Simulation summary

formula; space group; theory; result
SrMgPdSi2; I-4m2; r²SCAN; "smallest silicon–silicon separation d_min 2.38 Å; closest Mg–Si contact distance 2.62 Å; closest Pd–Si contact distance 2.62 Å; closest Sr–Si contact distance 3.24 Å"
sodium silver strontium bromide NaAgSrBr4; Imma, #74; r2SCAN+rVV10; "closest Ag–Br contact distance 2.65 Å; closest Na–Br contact distance 2.92 Å; closest Sr–Br contact distance 3.01 Å"